Simulation summary

Within PET-OMat, NdB6 [Pm-3m] (temperature: 1600) is found to have a maximum minus minimum axial CTE (300–1600 K, uMLIP MD) of 0.0 ppm/K.